r²SCAN+U run on Ca2YWO6 (#12) finished: d_NN(W–O) = 1.93 Å, d_NN(Y–O) = 2.20 Å, d_NN(Ca–O) = 2.37 Å
r²SCAN run on Zr6FeTe2 (#189) finished: square root of the per-axis mean-square displacement (MSD) of Zr at 0 K = 0.038 Å, square root of the per-axis mean-square displacement (MSD) of Fe at 0 K = 0.046 Å, square root of the per-axis mean-square displacement (MSD) of Te at 0 K = 0.033 Å
r²SCAN run on Ag2HgGeSeS3 (#8) finished: E_above_hull = 14 meV atom⁻¹, cohesion energy = 2.96 eV/atom, crystallographic density D_x = 5.77 g/cm3, formation enthalpy with spin-orbit coupling = -0.278 eV/atom
r²SCAN+rVV10 run on trigonal Ag2BaS2(0001) on trigonal AgScSe2(0001), coincidence cell 2 finished: work of interfacial separation = 1.22 J m⁻², shortest interatomic distance across the interface = 2.45 Å, interfacial dipole = 0.725 eV